CuSnF₆ (C2/c)
functional: r2SCAN
ratio of bulk to shear moduli (K/G): 1.58
longitudinal sound velocity: 3.98 km/s
v_t: 2.33 km/s
average sound velocity: 2.59 km/s
Debye temperature: 329 K
minimal lattice thermal conductivity (k_min): 0.88 W/(m K)

LiTa3O8 (C2/c), self-trapped hole
functional: r2SCAN
E_trap: 0.77 eV
level energy relative to the VBM (E − E_VBM): 2.17 eV
lattice deformation energy: 1.40 eV
migration barrier: 0.32 eV

ScCoSn(101) surface (Pnma)
functional: r2SCAN
remark: on (101), next to Co and Sc
r2SCAN energy of NH₃ fragments coadsorbed on neighboring sites: -1.48 eV

Sc4Ni2RhGa (R-3m)
functional: r2SCAN
Drude plasma energy ħΩ_p: 2.73 eV
root-mean-square Fermi velocity: 3.44 ×10⁵ m/s
electrical resistivity times electron MFP: 25.0 ×10⁻¹⁶ Ω m²
minimum plasma frequency: 2.66 eV
max. plasma freq.: 2.87 eV
figure of merit ρλ along the optimal transport axis: 24.1 ×10⁻¹⁶ Ω m²

C₁₂H₁₄CdN₄O₇S (Cc)
functional: HSE06
computed min. direct gap: 3.52 eV
computed band gap in the presence of spin-orbit coupling: 3.52 eV

BaNdInO₄ (P2₁/c)
functional: r2SCAN
√⟨u_a²⟩ of Ba at 298 K: 0.092 Å
rms displacement u_rms of Ba along [010] at T = 298 K: 0.092 Å
rms thermal displacement of Ba atoms parallel to c at 298 K: 0.099 Å
√⟨u_a²⟩ of Nd at 298 K: 0.072 Å
rms displacement u_rms of Nd along [010] at T = 298 K: 0.070 Å
rms thermal displacement of Nd atoms parallel to c at 298 K: 0.086 Å

Mn₂CoSn (Imm2), 119Sn Mössbauer spectrum
functional: r2SCAN
isomer shift at Sn nuclei (CaSnO₃ or SnO₂ standard): 1.45 mm/s
ΔE_Q(Sn): 0.38 mm/s
Sn-site V_zz: -4.49 ×10²¹ V/m²
quadrupole asymmetry parameter for tin: 0.30

HgCd₂S₃ (Cmc2₁), electrons in the conduction band
functional: HSE06 with spin–orbit coupling
peak thermoelectric power factor per relaxation time at 300 K: 1.5 ×10¹⁰ W/(m K² s)
peak thermoelectric power factor per relaxation time at 600 K: 4.1 ×10¹⁰ W/(m K² s)
peak thermoelectric power factor per relaxation time at 900 K: 7.4 ×10¹⁰ W/(m K² s)

AlSiSe (R-3m)
functional: r²SCAN+rVV10 shifted to the HSE06 gap
computed absorption edge offset above E_g: 0.90 eV
energy at which direct absorption first reaches 10 per micrometre: 3.32 eV
absorption coefficient at 589 nm from direct transitions: 0.00 per μm
maximum theoretical PV efficiency for a 0.5-micrometer-thick absorber (direct absorption only): 7.1 %

V₂IBr₅ (P1)
functional: r²SCAN+U+rVV10
computed min. direct gap: 1.28 eV
computed band gap in the presence of spin-orbit coupling: 1.17 eV

Fr2LiPuBr6 (Fm-3m)
functional: r²SCAN+rVV10 shifted to the HSE06 gap
energy at which direct absorption first reaches 10 per micrometre: 5.84 eV
absorption coefficient at 589 nm from direct transitions: 0.00 per μm
maximum theoretical PV efficiency for a 0.5-micrometer-thick absorber (direct absorption only): 0.3 %

SrZrGe₂O₇ (C2), substitutional Sb on the Ge site (Sb_Ge), sublattice concentration 1/6
functional: TASK
net spin magnetization integrated over the cell: 0.998 μ_B
largest local magnetic moment (spin contribution): 0.238 μ_B

YPdAu2 (Pmmn)
functional: r2SCAN
closest Au–Au contact distance: 2.80 Å
NN Y–Pd separation: 2.83 Å

C₂₄H₃₂CdN₄O₁₄S₂ (P-1)
functional: r²SCAN+rVV10
Cd-site V_zz: 9.62 ×10²¹ V/m²
quadrupole asymmetry parameter for cadmium: 0.92
S-site V_zz: -1.53 ×10²¹ V/m²
quadrupole asymmetry parameter for sulfur: 0.22
abs(C_Q) for S: 2.58 MHz
highest NQR transition frequency for S: 1.30 MHz

Be/diamond(111)
functional: r²SCAN with HSE06 band edges
remark: this method failed its lab check
Schottky barrier Φ_n: 4.75 eV
Schottky barrier Φ_p: 0.54 eV

Al₅₀N₅₀ glass, substitutional Te on the Al site (Te_Al)
functional: HSE06
remark: this method failed its lab check in oxides; a learned potential made the glass
standard deviation of the (+2/+1) trap level above E_V among sites: 0.31 eV
standard deviation of the (+1/0) trap level above E_V among sites: 0.42 eV